Simulation summary

Formula  Space group  Theory  Result
Cu3TaTeSe3  R3m, rhombohedral  DFT-r2SCAN  d_NN(Ta–Se) 2.44 Å; d_NN(Cu–Se) 2.45 Å; d_NN(Cu–Te) 2.60 Å
cesium copper bromide (Cs3CuBr5)  Ibam, orthorhombic  DFT-HSE06  computed E_gap 1.64 eV
Hf2CuAl  Amm2  DFT-PBEsol  lowest Γ-point phonon frequency excluding acoustic modes (imaginary reported as negative) 106.0 cm⁻¹
Cu-Au-Zn compound Cu3Au3Zn  P6_3/m, hexagonal  DFT-r2SCAN  imaginary part of the interband dielectric function at 3 eV 6.5; imaginary part of the interband dielectric function at 5 eV 4.9